Calculated properties

LaV4Cu3O12 in C2/m
functional: PBE+U
unit-cell volume: 419.2 Å³
number of formula units Z: 2

GaCoF6 in R-3
functional: DFT-PBEsol
unit cell volume (hexagonal axes, Z = 3): 285.5 Å³
volume per atom: 11.89 Å³

NiFeHfO5 in P-1
functional: r2SCAN+U
conventional cell volume (Z = 8): 666.2 Å³

Ba3Zn2Sb4 in C2/m
functional: r2SCAN+rVV10
volume of the unit cell (Z = 2): 595.1 Å³

Au3AgIn5 in I-4m2
functional: DFT-r2SCAN
unit-cell volume (18 atoms): 416.4 Å³

BaPbAsI in Pmm2
functional: DFT-PBE
volume of the conventional unit cell: 205.9 Å³
number of atoms in the cell: 4
volume per atom: 51.49 Å³

WMoO6 in R3m
functional: revPBE0
cell volume (hexagonal axes): 340.7 Å³
number of formula units Z: 3

NiAs-type AlP in P6_3/mmc
functional: DFT-r2SCAN
cell volume V: 63.96 Å³
number of formula units Z: 2
volume per atom: 15.99 Å³

cubic GeTe in Fm-3m
functional: DFT-PBE
unit cell volume: 215.7 Å³
number of atoms in the cell: 8

Mg14ZnCoO16 in P4/mmm
functional: r2SCAN+U
unit-cell volume (32 atoms): 299.2 Å³

Zr2Au2N in P-3m1
functional: DFT-r2SCAN
cell volume V: 85.20 Å³
number of atoms in the cell: 5

FePd3 in P6_3/mmc
functional: DFT-r2SCAN
unit cell volume (Z = 4): 230.2 Å³